First-principles data

| Formula | Symmetry | Method | Remark | Result |
|---|---|---|---|---|
| Ti2VGa3 | Immm | r2SCAN | - | magnetic transition temperature from mean-field theory (MFT) 364 K; T_CW -237 K; bandwidth of spin-wave excitations 316 meV; highest magnon speed 140 km/s |
| tetragonal Mn₅NbTi₄ | P4/mmm | r2SCAN | - | magnetic transition temperature from mean-field theory (MFT) 989 K; T_CW 956 K |
| cubic Cr₄GaLiS₈ | F4̄3m | r2SCAN | - | magnetic transition temperature from mean-field theory (MFT) 165 K; T_CW 139 K; bandwidth of spin-wave excitations 42 meV |
| monoclinic MnSrO₃ | C2/c | r2SCAN | - | magnetic transition temperature from mean-field theory (MFT) 568 K; T_CW -526 K; bandwidth of spin-wave excitations 108 meV; highest magnon speed 39 km/s; spin-wave velocity along the slowest direction 4.5 km/s |
| triclinic Fe₈La₄Ca₃Ba₉O₃₀ | P1 | r2SCAN | - | magnetic transition temperature from mean-field theory (MFT) 349 K; T_CW -335 K |
| VCu2 | P6/mmm | r2SCAN | The state that began with all its spins parallel has lost its moments, and lies 60 meV per spin above this order in r2SCAN, which is far less than parallel spins do in the model. So its spins don't follow the model, and none of these values can be relied on | magnetic transition temperature from mean-field theory (MFT) 1040 K; T_CW -1620 K; bandwidth of spin-wave excitations 571 meV |
| orthorhombic Cu₂Ca₃O₅ | Immm | r2SCAN | - | magnetic transition temperature from mean-field theory (MFT) 461 K; T_CW -319 K; bandwidth of spin-wave excitations 460 meV; highest magnon speed 220 km/s |
| triclinic Cr₂AgO₆ | P1̄ | r2SCAN+U | - | magnetic transition temperature from mean-field theory (MFT) 28 K; T_CW 28 K; bandwidth of spin-wave excitations 27 meV |
| tetragonal RhRb₄O₄ | I4/m | r2SCAN | - | magnetic transition temperature from mean-field theory (MFT) 35 K; T_CW -31 K |
| Ba2RuO5 | P4/mmm | r2SCAN | - | magnetic transition temperature from mean-field theory (MFT) 179 K; bandwidth of spin-wave excitations 55 meV |
| alpha′-V₂NaO₅ | - | r2SCAN+U | - | magnetic transition temperature from mean-field theory (MFT) 492 K; T_CW 427 K |
| MgVPt6 | P4/mmm | r2SCAN | - | magnetic transition temperature from mean-field theory (MFT) 281 K; bandwidth of spin-wave excitations 357 meV |
| monoclinic Fe₂Ra₂LiN₃ | C2/c | r2SCAN | - | magnetic transition temperature from mean-field theory (MFT) 1590 K; T_CW -1440 K; bandwidth of spin-wave excitations 269 meV; highest magnon speed 110 km/s; spin-wave velocity along the slowest direction 13 km/s |
| C16H6O10V2 | I4122 | r2SCAN+rVV10 | - | magnetic transition temperature from mean-field theory (MFT) 123 K; T_CW 123 K; bandwidth of spin-wave excitations 133 meV |
| Sc2InIrO8 | Cmmm | r2SCAN | - | magnetic transition temperature from mean-field theory (MFT) 176 K; T_CW 176 K; bandwidth of spin-wave excitations 110 meV |
| Ba3ScHf2O9 | P-3m1 | r2SCAN | - | magnetic transition temperature from mean-field theory (MFT) 108 K; T_CW 108 K; bandwidth of spin-wave excitations 744 meV |
| monoclinic C₉H₄FeN₂O₄ | P2₁/c | r2SCAN+rVV10 | - | magnetic transition temperature from mean-field theory (MFT) 17 K; T_CW -15 K; bandwidth of spin-wave excitations 2.4 meV; highest magnon speed 1.1 km/s |
| orthorhombic AlMnFrF₆ | Imma | r2SCAN+U | - | magnetic transition temperature from mean-field theory (MFT) 26 K; T_CW -26 K; bandwidth of spin-wave excitations 2.7 meV; highest magnon speed 1.5 km/s; spin-wave velocity along the slowest direction 0.19 km/s |
| Ba3YIr2O9 | P63/mmc | r2SCAN | - | magnetic transition temperature from mean-field theory (MFT) 34 K; T_CW 34 K |
| monoclinic InCoBa₂O₅ | P2₁ | r2SCAN | - | magnetic transition temperature from mean-field theory (MFT) 352 K; T_CW -335 K; bandwidth of spin-wave excitations 49 meV; highest magnon speed 25 km/s; spin-wave velocity along the slowest direction 3.8 km/s |
| orthorhombic PtPd₂V₂ | Cmmm | r2SCAN | The state that began with all its spins parallel has lost its moments, and lies 65 meV per spin above this order in r2SCAN, which is far less than parallel spins do in the model. So its spins don't follow the model, and none of these values can be relied on | magnetic transition temperature from mean-field theory (MFT) 456 K; T_CW -1080 K |
| monoclinic MnMgLa₂O₆ | C2/m | r2SCAN+U | - | magnetic transition temperature from mean-field theory (MFT) 12 K; T_CW -20 K |
| monoclinic VSn₂F₆ | C2/c | r2SCAN+U | - | magnetic transition temperature from mean-field theory (MFT) 53 K; T_CW -53 K; bandwidth of spin-wave excitations 9.1 meV; highest magnon speed 3.7 km/s; spin-wave velocity along the slowest direction 0.13 km/s |